HfMg$_4$SiO$_8$ in F$\bar{4}$3m
functional: PET-OMat-S (machine-learned potential)
VRH shear modulus G: 65.86 GPa
modulus of elasticity (Hill average): 172.2 GPa
stiffness matrix element C11: 216.2 GPa
stiffness matrix element C12: 115.6 GPa
stiffness matrix element C44: 78.89 GPa
Poisson's ratio from the Hill-averaged bulk and shear moduli: 0.307

MoScBa$_2$O$_6$ in I4/mmm
functional: r²SCAN+U shifted to the HSE06 gap
long-wavelength index of refraction: 2.26
electronic part of the relative permittivity (ε$_{el}$): 5.12
index of refraction n for 589 nm light: 2.38
optical birefringence (λ → ∞): 0.048
Δn(589 nm): 0.033
energy at which direct absorption first reaches 1 per micrometre: 2.98 eV

HfTaVO6 in P42nm
functional: r²SCAN+U
volume: 11.6 Å³/atom

CuNi$_5$ in Amm2
functional: r2SCAN meta-GGA
product of resistivity and electron mean free path along the least favourable axis: 8.73 ×10⁻¹⁶ Ω m²
current spin polarisation P: 56 %

MnFr$_3$F$_6$ in I4/mmm
functional: r²SCAN+U shifted to the HSE06 gap
index of refraction at 589 nm for light polarized perpendicular to the c-axis: 1.59
real part of the refractive index for E ∥ c at 589 nm: 1.55

BaSc2Te4 in Pnma
functional: HSE06 hybrid DFT
computed band gap: 1.10 eV

CrNi6Sn in P4/mmm
functional: r2SCAN meta-GGA
second-order elastic constant C$_{11}$: 266 GPa
second-order elastic constant C$_{12}$: 153 GPa
second-order elastic constant C$_{13}$: 155 GPa
second-order elastic constant C$_{33}$: 257 GPa
second-order elastic constant C$_{44}$: 117 GPa
second-order elastic constant C$_{66}$: 123 GPa

rhombohedral Sr$_2$NBr(0001) on monoclinic PbTi$_3$O$_7$(001)
functional: r²SCAN+rVV10 with HSE06 band edges
valence band discontinuity ΔE$_v$ (positive if higher in Sr$_2$NBr): 0.71 eV
conduction band discontinuity ΔE$_c$ (positive if higher in Sr$_2$NBr): 0.30 eV

ZnBeGe$_2$As$_4$ in I$\bar{4}$2m, calculated at 600 K
functional: r2SCAN meta-GGA
lattice heat conductivity: 13 W/m-K
κ$_L$ (isotopically pure): 13 W/m-K
lattice thermal conductivity κ$_L$ for 100 nm grains: 6.2 W/m-K
lattice heat diffusivity: 6.8 mm²/s
constant-volume heat capacity: 1.91 MJ/(m³ K)
heat-capacity-weighted anharmonic phonon linewidth as a percentage of frequency: 1.2

amorphous silicon-tellurium-selenium (33 at.% Si, 49 at.% Te and 18 at.% Se)
functional: r²SCAN+rVV10
remark: a learned potential made the glass
mass per unit volume: 4.06 g/cm^3

CdCu$_2$SiSe$_2$S$_2$ in C2, substitutional F impurity at the S site (FS)
functional: DD-RSH-CAM
(+/-) transition level above the valence band: 2.18 eV
(+/-) transition level below the conduction band: 0.23 eV

CoNaPO$_4$ in P2$_1$/c, calculated at 300 K
functional: r²SCAN+U
phonon frequency below which 50% of the heat is carried: 42 cm^-1

K2Cu3As4O12 in C2/m
functional: r²SCAN+U
hull distance: 0.0 meV/atom
theoretical density: 4.29 g/cm^3

UMgRbBr$_6$ in P$\bar{3}$1c
functional: r²SCAN+U
VB1–VB2 splitting in the spin channel of the VBM: 0.00 eV
energy distance to the opposite-spin VBM: 2.46 eV

PdCoLaSi$_2$ in I$\bar{4}$m2
functional: r2SCAN meta-GGA
4d orbital population per Pd atom (occupied states): 9.2
E$_F$-referenced center of mass of the occupied Pd 4d partial DOS: -4.08 eV
3p orbital population per Si atom (occupied states): 3.0
E$_F$-referenced center of mass of the occupied Si 3p partial DOS: -3.26 eV

Ti$_3$Li$_2$O$_7$ in P2$_1$/m
functional: r2SCAN meta-GGA
G-modulus: 58.1 GPa
modulus of elasticity in tension: 147 GPa
Poisson ratio: 0.26
theoretical density: 3.43 g/cm^3
bulk modulus of elasticity: 90.0 GPa
elastic anisotropy index Aᵁ: 0.95